beta-copper gallium oxide (CuGaO2)
functional: a learned potential, harmonic, at constant volume, without any electrons' part, on a structure that the potential relaxed and DFT didn't
constant-volume heat capacity CV at 298 K (MLIP, harmonic approximation): 78.4 J/(mol K)

ZrVSe2Te2 (P3m1)
functional: PBEsol+DMFT
Sommerfeld coefficient γ: 42.870 mJ/(mol K²)

AuCu2Pt5 (Pbam)
functional: DFT-r2SCAN
energy above the convex hull: 44 meV per atom
cohesive energy: 5.04 eV atom⁻¹
total DOS at the Fermi energy: 0.91 per eV per atom
Sommerfeld parameter γ from the bare DOS at EF: 17.12 mJ/(mol K²)
calculated density: 18.35 g/cc
ΔHf (incl. SOC): -0.079 eV atom⁻¹

SrBe3O4 (P-62c)
functional: DFT-r2SCAN
Cv(50 K): 13.6 J/(mol K)
Cv(100 K): 40.0 J/(mol K)
Cv(200 K): 85.6 J/(mol K)
Cv(298 K): 120.8 J/(mol K)
Cv(600 K): 170.4 J/(mol K)
Cv(1000 K): 188.0 J/(mol K)

magnesium gallium selenide (MgGa2Se4) (P-42m)
functional: PET-OMAD-S (machine-learned potential)
minimum optical phonon frequency ω_min at the Γ point (imaginary modes negative): 73.20 cm⁻¹
average linear thermal expansion coefficient at room temperature: 9.209 ×10⁻⁶ K⁻¹
macroscopic Grüneisen parameter at room temperature: 0.690
CP(T = 300 K): 164.85 J/(mol K)
entropy S at T = 298.15 K: 251.86 J/(mol K)

Heusler GaNbNi2
functional: DFT-r2SCAN
vibrational contribution to the entropy at 50 K: 17.6 J/(mol K)
vibrational contribution to the entropy at 100 K: 52.4 J/(mol K)
vibrational contribution to the entropy at 200 K: 108.4 J/(mol K)
vibrational contribution to the entropy at 298 K: 145.2 J/(mol K)
vibrational contribution to the entropy at 600 K: 213.2 J/(mol K)
vibrational contribution to the entropy at 1000 K: 263.6 J/(mol K)

Al3RhHg2 (R-3m), at p = 10 GPa
functional: PBEsol+DMFT
Sommerfeld coefficient γ: 3.084 mJ/(mol K²)

SnAu8Ag2 (C2/m)
functional: DFT-r2SCAN
energy above the convex hull: 35 meV per atom
cohesive energy: 3.34 eV atom⁻¹
total DOS at the Fermi energy: 0.27 per eV per atom
Sommerfeld parameter γ from the bare DOS at EF: 7.0 mJ/(mol K²)
calculated density: 16.05 g/cc
ΔHf (incl. SOC): -0.026 eV atom⁻¹